First-principles data

According to DFT (r2SCAN), hexagonal potassium fluorotitanate (K<sub>2</sub>TiF<sub>6</sub>) (No. 186) has an E<sub>form</sub> of -3.52 eV per atom.